According to r²SCAN+rVV10, In3Tl2NaBr6 in C2/m, no. 12 has a formation energy relative to the convex hull of 53 meV/atom, a cohesive energy of 2.83 eV/atom, a ρ of 5.20 g/cm^3 and a ΔEf with SOC of -0.903 eV/atom.